Simulation summary

| Crystal | Functional | Shortest nearest-neighbour distance across the interface [Å] | Interface dipole potential [eV] |
|---|---|---|---|
| Pm-3m NiAl(110) on P42/mnm SnO2(100) | r²SCAN+rVV10 | 1.80 | -0.95 |
| orthorhombic WP2(111)/monoclinic Ba3As14(010) junction | r²SCAN+rVV10 | 2.29 | 0.10 |